{"compound": "rhombohedral NaNbO₃", "space_group": "R3̄c", "method": "B3LYP", "volume of the unit cell (hexagonal axes) [Å³]": 360.3, "number of atoms in the cell": 30, "volume per atom [Å³]": 12.01}
{"compound": "hexagonal Ti₉V₄Si", "space_group": "P6₃/mmc", "method": "DFT (PBE)", "volume of the unit cell [Å³]": 455.6, "number of atoms in the cell": 28, "volume per atom [Å³]": 16.27}
{"compound": "rhombohedral Sb₂Te₃", "space_group": "R3̄m", "method": "PBE+D3(BJ)", "volume of the unit cell (hexagonal axes, Z = 3) [Å³]": 468.4, "volume per atom [Å³]": 31.22}
{"compound": "tetragonal TiMo₅Ir₂", "space_group": "P4̄m2", "method": "MACE-MPA-0 (machine-learned potential)", "volume of the unit cell [Å³]": 121.6, "number of formula units Z": 1, "volume per atom [Å³]": 15.20}